Compound	Space group	System	Method	Result
ordered In0.875Ga0.125P	F-43m	Tb dopant on an In site, 24g position, fractional coordinates 0.0, 0.25, 0.25, growth environment where the defect forms most readily	r2SCAN+rVV10 with HSE06 band edges	energy of defect formation with the Fermi level at the gap centre 1.81 eV
Co3Pd	Pmmn	-	DFT-HSE06	density of electronic states g(E) within roughly 0.2 eV on either side of the Fermi level 0.334 states/eV per atom; spin polarization around the Fermi energy -40.46 %; largest atomic spin magnetic moment 2.279 Bohr magnetons